Within PBE, HfNb2C2Si [P3m1] is found to have a unit cell volume of 82.45 Å³ and a number of formula units Z of 1.
Within r2SCAN, ZnAuZr₂ [No. 25] is found to have a unit cell volume of 76.15 Å³ and a number of atoms in the cell of 4.